Q: What does PBEsol+DMFT give for tetragonal Ti2C (space group I4_1/amd)?
A: The electronic specific heat coefficient C_el/T is 6.000 mJ/(mol K²).